- orthorhombic IrRhSr2Zn4 (#38), applied [001]–[100] shear of +1.12%: HISS DOS near EF (about ±0.2 eV) 0.416 states/eV per atom, strain energy Es 0.120 meV/atom, shear stress τ 0.157 GPa
- tetragonal Rh2SrZn2 (#139): r2SCAN electric field gradient Vzz at Zn 1.24 ×10²¹ V/m², asymmetry parameter η of the Zn EFG tensor 0.00, abs(CQ) for Zn 3.65 MHz, highest NQR transition frequency for Zn 1.09 MHz
- tetragonal AlRuSc2 (#123): r2SCAN optical absorption per unit volume of a small spherical particle in water between 400 and 700 nm 12 μm²/μm³, optical absorption per unit volume of a small spherical particle in water between 700 and 1350 nm 5.8 μm²/μm³
- MgVFe4 (F-43m): r2SCAN unscreened Drude plasma frequency ħω_p 3.92 eV, ħω of the lowest plasmon 11.87 eV, −ε1/ε2 at 633 nm 0.13, solar absorptance of an opaque sample 37 %, visible light transmittance of a 10 nm film 20 %, average interband ε₂ between 800 and 2500 nm 52
- chalcopyrite magnesium germanium diphosphide: r2SCAN hole Fröhlich polaron binding energy 13 meV, Fröhlich polaron binding energy Ep (electron) 12 meV
- U2Ru3Be (R-3m): r2SCAN magnetization M 0.4 μ_B/atom
- Zr3Pt2RuZn3 (P-62m): PBEsol wavenumber of the lowest-lying optical phonon at the Brillouin zone centre (negative if imaginary) 82.20 1/cm
- orthorhombic disilicon dinitride oxide (#36), hydrogen interstitial next to a vacant oxygen site: r2SCAN (remark: the atom fills the vacancy) charge-state transition level (+/-) referenced to the VBM 3.08 eV
- tetragonal Al2NbRh (#123), (110) surface, 6.2 Å thick layer: PET-OMAD-S (machine-learned potential) surface energy per unit area 1.9 J/m2
- CdSe(110) [F-43m] on ZnTe(110) [F-43m]: HSE06 (remark: this method missed its lab check) Ec(CdSe) - Ec(ZnTe) -1.54 eV; vs experiment: the interface of ZnTe with CdSe: conduction band offset 1.35 eV (ZnTe's edge is the higher, film)
- P4/mmm FePt(001) on I-42d CuInTe2(001): r2SCAN+rVV10 with HSE06 band edges (remark: this method failed a lab check: a barrier's change between two metals on one substrate) n-type SBH 0.541 eV, p-type SBH 0.290 eV
- GaAlVF6 (P312), at 300 K: r2SCAN+U phonon thermal conductivity (κph) 1.4 W/(m·K), lattice thermal conductivity κ_pure of isotopically pure material 1.4 W/(m·K), κph with boundary scattering for 100 nm grains 1.4 W/(m·K), lattice thermal diffusivity 0.62 mm²/s, volumetric heat capacity at constant volume 2.32 MJ/(m³ K), heat-capacity-weighted phonon–phonon linewidth in per cent of frequency 4.1
- rhombohedral As4PSe3Y8 (#166): r2SCAN ρ × λ (worst axis) 20.9 ×10⁻¹⁶ Ω m²
- Ti3Ru2Rh (P4/mmm): r2SCAN distance between the nearest titanium and ruthenium atoms 2.64 Å, distance between the nearest titanium and rhodium atoms 2.68 Å
- tetragonal trimanganese tetroxide (#141): PBEsol computed band gap 0.7 eV
- hexagonal LaSi3Ta (#194): PBEsol bulk modulus B 129 GPa
- tetragonal GeYZn2 (#123): r2SCAN hyperbolic spectral bandwidth Δ(ħω) 0.00 eV, average interband ε₂ between 800 and 2500 nm 27
- triclinic ClCuGdO6Se2 (#2): r2SCAN+U magnetization M 0.0 μ_B/atom
- rhombohedral STeTi (#166): rev-vdW-DF2 DOS near EF (about ±0.2 eV) 0.437 states/eV per atom
- monoclinic HgS2Zn (#8), sulfur-on-zinc antisite, 2a site at x = 0.49, y = 0, z = 0.48, growth conditions giving the lowest defect formation energy: r2SCAN with HSE06 band edges (remark: further charges may be stable) defect formation energy of the +4 charge state for EF at the valence band edge 1.03 eV, defect formation energy of the +3 charge state for EF at the valence band edge 0.91 eV, defect formation energy of the +2 charge state for EF at the valence band edge 1.04 eV, defect formation energy of the +1 charge state for EF at the valence band edge 1.36 eV, defect formation energy of the 0 charge state for EF at the valence band edge 2.01 eV
- hexagonal Ge2Pt6Si (#189): r2SCAN ρ × λ (worst axis) 25.0 ×10⁻¹⁶ Ω m²
- AgInS3Ti, slab model of the (010) surface, around 8 Å in thickness, indices relative to the ordered structure's axes, outermost In exchanged for Li: HSE06 computed band gap 0.8 eV
- tetragonal Ga3Ru (#136), (001) surface, terminated by half a plane of Ga over RuGa, from the bulk band edges: HSE06 surface electron affinity χ 3.7 eV
- tetragonal CrCs2Cu2S4 (#132): r2SCAN electron eff. mass (ab plane) 1.4 m_e, electron effective mass along [001] 0.50 m_e